Simulation summary

r²SCAN gives monoclinic RbKRe₂O₈ (C2/m, #12) an effective mass of electrons of 5.80 m0. GGA-PBEsol gives RbVTe3 (C2221) a frequency of the lowest Γ-point optical mode (negative values denote imaginary frequencies) of 33.93 cm^-1.